{"compound": "Bi3Ga5O12", "space_group": "Ia-3d", "system": "N dopant on an O site", "method": "r²SCAN with HSE06 band edges", "trap level Et − Ev (0/-) [eV]": 1.07, "trap depth Ec − Et (0/-) [eV]": 3.34}